First-principles data

| crystal | space group | experiment | method | result |
|---|---|---|---|---|
| monoclinic Na₂Co₂(C₂O₄)₃·2H₂O | P2₁/c, no. 14 | - | r2SCAN+U+rVV10 | largest spin magnetic moment in an atom-centered sphere 2.62 Bohr magnetons; E(best non-AM order) − E(best AM order) -4.1 meV per magnetic atom |
| orthorhombic CrScMgS₄ | Imma, no. 74 | - | DFT-r2SCAN | largest spin magnetic moment in an atom-centered sphere 2.79 Bohr magnetons; E(best non-AM order) − E(best AM order) -26 meV per magnetic atom |
| tetragonal Cr₂La₂BaO₇ | I4/mmm, no. 139 | - | r2SCAN+U | largest spin magnetic moment in an atom-centered sphere 2.36 Bohr magnetons |
| trigonal Os₂NiNa₃O₉ | P-3m1, no. 164 | - | r2SCAN+U | largest spin magnetic moment in an atom-centered sphere 1.74 Bohr magnetons |
| tetragonal ReRb₂Br₂Cl₄ | I4/mmm, no. 139 | - | r2SCAN+rVV10 | largest spin magnetic moment in an atom-centered sphere 1.82 Bohr magnetons |
| Hf2TaMn3 | P63/mmc | - | DFT-r2SCAN | largest spin magnetic moment in an atom-centered sphere 2.87 Bohr magnetons |
| rhombohedral MnZnTeSe | R3m, no. 160 | - | r2SCAN+rVV10 | largest spin magnetic moment in an atom-centered sphere 4.28 Bohr magnetons |
| tetragonal RhCoY₂ | P4/mmm, no. 123 | - | DFT-r2SCAN | largest spin magnetic moment in an atom-centered sphere 1.49 Bohr magnetons |
| Eu-123 (Cu₃EuBa₂O₇) | - | - | DFT-r2SCAN | largest spin magnetic moment in an atom-centered sphere 6.02 Bohr magnetons |
| LaCrSbO6 | Cc | - | r2SCAN+U | largest spin magnetic moment in an atom-centered sphere 1.69 Bohr magnetons; E(best non-AM order) − E(best AM order) -2.2 meV per magnetic atom |
| Hf6Co16Ge7 | Fm-3m | - | DFT-r2SCAN | largest spin magnetic moment in an atom-centered sphere 1.26 Bohr magnetons; E(best non-AM order) − E(best AM order) -74 meV per magnetic atom |
| Mn3OF5 | P1 | - | r2SCAN+U | largest spin magnetic moment in an atom-centered sphere 4.21 Bohr magnetons |
| orthorhombic UPtRbTe₃ | Cmcm, no. 63 | - | r2SCAN+rVV10 | largest spin magnetic moment in an atom-centered sphere 2.09 Bohr magnetons; E(best non-AM order) − E(best AM order) -23 meV per magnetic atom |
| orthorhombic MnLiF₅ | Pmmn, no. 59 | - | r2SCAN+U | largest spin magnetic moment in an atom-centered sphere 2.43 Bohr magnetons |
| tetragonal NbTi₂Sc | P4/mmm, no. 123 | - | DFT-r2SCAN | largest spin magnetic moment in an atom-centered sphere 0.89 Bohr magnetons |
| monoclinic Mn₂O₄B | P2₁/c, no. 14 | - | r2SCAN+U | largest spin magnetic moment in an atom-centered sphere 4.16 Bohr magnetons; E(best non-AM order) − E(best AM order) -20 meV per magnetic atom |
| monoclinic Fe₂AgS₃ | P2₁/c, no. 14 | - | DFT-r2SCAN | largest spin magnetic moment in an atom-centered sphere 3.24 Bohr magnetons; E(best non-AM order) − E(best AM order) -151 meV per magnetic atom |
| monoclinic RhFeSe₄ | P2₁/c, no. 14 | - | DFT-r2SCAN | largest spin magnetic moment in an atom-centered sphere 2.96 Bohr magnetons; mean spin-splitting energy over the uppermost 1 eV of the occupied bands 0.086 eV; average spin splitting in the lowest 1 eV of unoccupied states 0.073 eV; largest transport spin polarization 8 %; E(best non-AM order) − E(best AM order) 14 meV per magnetic atom |
| orthorhombic neptunium triiodide | Cmcm, no. 63 | - | r2SCAN+rVV10 | largest spin magnetic moment in an atom-centered sphere 3.86 Bohr magnetons |
| orthorhombic CrLa₂O₅ | Pnma, no. 62 | - | r2SCAN+U | largest spin magnetic moment in an atom-centered sphere 1.57 Bohr magnetons; E(best non-AM order) − E(best AM order) -0.7 meV per magnetic atom |
| monoclinic Cu₄PtMn | C2/m, no. 12 | - | DFT-r2SCAN | largest spin magnetic moment in an atom-centered sphere 3.97 Bohr magnetons |
| Gd3Cu4Sn4 | Immm | - | DFT-r2SCAN | largest spin magnetic moment in an atom-centered sphere 7.13 Bohr magnetons |
| monoclinic IrKF₅ | C2/c, no. 15 | - | DFT-r2SCAN | largest spin magnetic moment in an atom-centered sphere 0.49 Bohr magnetons; E(best non-AM order) − E(best AM order) -0.6 meV per magnetic atom |
| orthorhombic FeKBr₃ | Pnma, no. 62 | ordered moment 3.7 μB (for Fe, neutron diffraction) | r2SCAN+U+rVV10 | largest spin magnetic moment in an atom-centered sphere 3.61 Bohr magnetons; mean spin-splitting energy over the uppermost 1 eV of the occupied bands 0.006 eV; average spin splitting in the lowest 1 eV of unoccupied states 0.00 eV; E(best non-AM order) − E(best AM order) 0.1 meV per magnetic atom |